Na3Bi in Fm-3m / r2SCAN+rVV10 / modulus of rigidity (G): 12.4 GPa / elastic modulus (E): 31.3 GPa / Poisson's ratio ν: 0.26 / calculated density: 4.27 g/cm³ / hydrostatic bulk modulus: 22.0 GPa / A^U: 6.5 [experiment: Na3Bi (P63/mmc): density = 3.7 g/cm³]
La4SbTe2S in P2/m, No. 10 / r2SCAN+rVV10 / modulus of rigidity (G): 33.4 GPa / elastic modulus (E): 85.4 GPa / Poisson's ratio ν: 0.28 / calculated density: 6.28 g/cm³ / hydrostatic bulk modulus: 63.8 GPa / A^U: 2.3
AuCrSnS3 in Cmcm, No. 63 / r2SCAN / modulus of rigidity (G): 31.9 GPa / elastic modulus (E): 81.9 GPa / Poisson's ratio ν: 0.28 / calculated density: 6.19 g/cm³ / hydrostatic bulk modulus: 60.5 GPa / A^U: 0.81
Cs2AgNbS4 in Fddd, No. 70 / r2SCAN+rVV10 / modulus of rigidity (G): 8 GPa / elastic modulus (E): 20 GPa